Task: estimate the r2SCAN result for RbK2AuO2 (space group No. 58).
Answer: conventional cell volume 278.8 Å³, number of atoms in the cell 12 and volume per atom 23.23 Å³